## Ti3B2C2 (space group R-3m, rhombohedral), compare: mixture
PBEsol results
GGA-PBEsol bandgap Eg: 0.00 eV